At the r2SCAN+U level, Na4Fe3AlO8 (space group P1) shows a total magnetization of 0.00 μB per formula unit.
According to r²SCAN, Zn<sub>2</sub>(SO<sub>4</sub>)S (space group Cc) has a total magnetization of 0.00 μB per formula unit.
At the r²SCAN level, NiFe<sub>3</sub>O<sub>6</sub> (space group R3) shows a total magnetization of 12.17 μB per formula unit.
At the r²SCAN level, TaNi<sub>4</sub>Pd (space group F-43m) shows a total magnetization of 0.70 μB per formula unit.
At the r²SCAN level, Ir<sub>2</sub>PdB<sub>3</sub> (space group P6<sub>3</sub>/mmc) shows a total magnetization of 0.00 μB per formula unit.
According to r2SCAN+D4, hexagonal Ge<sub>2</sub>Sb<sub>2</sub>Te<sub>5</sub> (space group P-3m1) has a total magnetization of 0.00 μB per formula unit.
At the revPBE level, TiF<sub>2</sub> (space group Fm-3m) (remark: other calculations of this phase find no net moment) shows a total magnetization of 2.00 μB per formula unit.
According to GGA-PBE, EuPd<sub>3</sub> (space group Pm-3m) has a total magnetization of 6.47 μB per formula unit.
At the r²SCAN level, Y<sub>2</sub>Co<sub>2</sub>Ga (space group P4/mbm) (remark: doubtful: it relaxed to a cell whose proportions differ from the given one's by over 8%; another spin order may be lower) shows a total magnetization of 2.08 μB per formula unit.
According to r²SCAN, alpha-V<sub>4</sub>As<sub>3</sub> has a total magnetization of 0.00 μB per formula unit.
According to optPBE-vdW, Ba<sub>3</sub>Fe<sub>2</sub>S<sub>6</sub> (space group I4/mmm) (remark: not the ground state) has a total magnetization of 8.65 μB per formula unit.
According to GGA-PBE, LiNbO3-type GaFeO3 (space group R3c) (remark: not the ground state) has a total magnetization of 4.99 μB per formula unit.
At the GGA-PBE level, SrAg<sub>5</sub> (space group P6/mmm) shows a total magnetization of 0.00 μB per formula unit.
According to r²SCAN, Ba7Ir2O13 (space group P-1) has a total magnetization of 0.00 μB per formula unit.
At the r²SCAN level, Fe<sub>3</sub>Pt<sub>2</sub>Pd<sub>5</sub> (space group P4/mmm) (remark: another spin order may be lower) shows a total magnetization of 11.67 μB per formula unit.
At the r2SCAN+rVV10 level, Mg<sub>5</sub>ZnAs<sub>4</sub> (space group C2) shows a total magnetization of 0.00 μB per formula unit.
At the r²SCAN level, Ca<sub>2</sub>Ta<sub>3</sub>N<sub>6</sub> (space group P-31m) shows a total magnetization of 0.00 μB per formula unit.
According to r²SCAN, AgYbO2 (space group R-3m) (remark: the magnetic order is undecided) has a total magnetization of 0.00 μB per formula unit.
At the r²SCAN level, Mg<sub>3</sub>WN<sub>4</sub> (space group Pmn2<sub>1</sub>) shows a total magnetization of 0.00 μB per formula unit.
At the HSE06 level, Cu<sub>2</sub>BeSiTeSe<sub>3</sub> (space group Pc) shows a total magnetization of 0.00 μB per formula unit.
At the GGA-PBEsol level, Fe<sub>3</sub>CoNi<sub>2</sub>Ge<sub>3</sub> (space group Amm2) (remark: another spin order may be lower) shows a total magnetization of 7.27 μB per formula unit.
According to r2SCAN+rVV10, CdAlCl4 (space group P-1) has a total magnetization of 0.00 μB per formula unit.
According to r2SCAN+rVV10, CoNbTe<sub>5</sub> (space group Cmcm) has a total magnetization of 0.00 μB per formula unit.
According to r²SCAN, NpPuB<sub>4</sub> (space group P6/mmm) has a total magnetization of 4.80 μB per formula unit.